Computed values

Ni3Cu3Sn2 (R-3m) by GGA-PBE -> unit cell volume (hexagonal axes) 330.1 Å³, number of atoms in the cell 24
LaMg5 (F-43m) by r²SCAN -> unit cell volume (Z = 4) 626.6 Å³
Li2SrTa2Te7 (I4/mmm) by PET-MAD-S 1.6 (machine-learned potential) -> unit cell volume (24 atoms) 696.1 Å³
CrIrO6 (R-3) by r²SCAN -> unit cell volume (hexagonal axes, 24 atoms) 251.5 Å³, volume per atom 10.48 Å³